DFT results

At the r²SCAN+U+rVV10 level, V<sub>8</sub>TiCu<sub>7</sub>O<sub>32</sub> (P1) (remark: the magnetic order is undecided) shows a net moment of 1.00 μB/formula unit.
At the r²SCAN+rVV10 level, NaHgSbSe3 (P213) shows a net moment of 0.00 μB/formula unit.
According to r²SCAN, Nd2ZrC2Se (P63/mmc) (remark: 4f moments left out) has a net moment of 0.00 μB/formula unit.
According to r²SCAN+rVV10, rhombohedral TlCO3 (R-3, no. 148) has a net moment of 0.00 μB/formula unit.
According to r²SCAN, Rb<sub>2</sub>ZrB<sub>2</sub>O<sub>6</sub> (R-3m) has a net moment of 0.00 μB/formula unit.
According to r²SCAN+rVV10, PdKRbSe<sub>6</sub> (P4<sub>2</sub>/m) has a net moment of 0.00 μB/formula unit.
At the WC level, C15 Co<sub>2</sub>Ta (Fd-3m) shows a net moment of 0.64 μB/formula unit.
According to PBE+D3(BJ), VPtTe4 (C2/m) has a net moment of 1.48 μB/formula unit.
According to r²SCAN+U, Li4Fe2Ti2O9 (Cmmm) has a net moment of 0.00 μB/formula unit.
According to r²SCAN, TiCa<sub>3</sub>O<sub>5</sub> (Pnma) has a net moment of 0.00 μB/formula unit.
According to MS-B86bl, VSi<sub>5</sub>C<sub>6</sub> (P3m1) (remark: another spin order may be lower) has a net moment of 0.98 μB/formula unit.
According to r²SCAN, Co<sub>4</sub>Mn<sub>3</sub>Si (R-3m) has a net moment of 13.00 μB/formula unit.
At the r²SCAN+rVV10 level, DyAl$_{3}$C$_{3}$ (P$\bar{6}$m2) (remark: 4f moments left out) shows a net moment of 0.00 μB/formula unit.
According to r²SCAN, Fe4Ni2GaPb (P-4m2) (remark: another spin order may be lower) has a net moment of 10.96 μB/formula unit.
At the r²SCAN level, Ti<sub>5</sub>C<sub>4</sub>As (P6<sub>3</sub>/mmc) shows a net moment of 0.00 μB/formula unit.
According to PBE, Al<sub>3</sub>Zn<sub>2</sub>Co<sub>8</sub> (R3c) (remark: another spin order may be lower) has a net moment of 9.97 μB/formula unit.
At the DD-r²SCANH level, CoK<sub>5</sub>SeO<sub>2</sub> (P4/mmm) (remark: other calculations of this phase find no net moment) shows a net moment of 2.00 μB/formula unit.
At the PBEsol level, VCo (Pm-3m) shows a net moment of 1.83 μB/formula unit.
At the r²SCAN level, CdPd<sub>12</sub>Zr<sub>3</sub> (P4/mmm) shows a net moment of 0.00 μB/formula unit.
According to r²SCAN+rVV10, Ni2PtPd (I4/mmm) has a net moment of 2.50 μB/formula unit.
According to PBEsol, CuCo (P3m1) has a net moment of 1.61 μB/formula unit.
According to r²SCAN, Au<sub>2</sub>ThSi<sub>2</sub> (I4/mmm) has a net moment of 0.00 μB/formula unit.
According to PBE, EuIrGa2 (Cmcm) has a net moment of 6.83 μB/formula unit.
According to r²SCAN+rVV10, ReMnTl<sub>2</sub>Cl<sub>6</sub> (I4/m) (remark: the magnetic order is undecided) has a net moment of 6.0 μB/formula unit.
At the r²SCAN+rVV10 level, rutile manganese(II) fluoride (remark: in its own antiferromagnetic order) shows a net moment of 0.00 μB/formula unit.
According to LDA, Ca4AgTiN2 (Amm2) (remark: another spin order may be lower) has a net moment of 2.90 μB/formula unit.
At the r²SCAN+U level, Mn<sub>11</sub>Cu<sub>7</sub>O<sub>24</sub> (C2/m) shows a net moment of 36.00 μB/formula unit.
At the r²SCAN+D4 level, hexagonal AsBr3Cl2 (P6_3/mmc, no. 194) shows a net moment of 0.00 μB/formula unit.
At the r²SCAN level, PdMnLiSi (F-43m) shows a net moment of 4.11 μB/formula unit.
At the r²SCAN level, Al<sub>3</sub>In<sub>11</sub>GdNaF<sub>24</sub> (Cmmm) (remark: the magnetic order is undecided) shows a net moment of 7.00 μB/formula unit.
According to r²SCAN, Al<sub>3</sub>Cu<sub>6</sub>Li (P2<sub>1</sub>/m) has a net moment of 0.00 μB/formula unit.
At the HSE06 level, Co3PdNi2 (P-6m2) (remark: another spin order may be lower) shows a net moment of 7.92 μB/formula unit.